Cu2 Ni3 Ti1 in P4/mmm was studied in r2SCAN+SOC, where its cell volume (Z = 1) equals 69.87 Å³ and its volume per atom equals 11.64 Å³.
Within r2SCAN+U, As1 Co3 O8 in C2/m is found to have a unit-cell volume (24 atoms) of 247.2 Å³.